Computed values

In3BiTe2 (space group I4/mmm); Ziman's formula (on r2SCAN's electron-phonon coupling, with PBEsol's spin-orbit correction); rise of the phonon-limited resistivity with temperature at 300 K in r2SCAN, with any correction for spin-orbit coupling: 0.340 % per K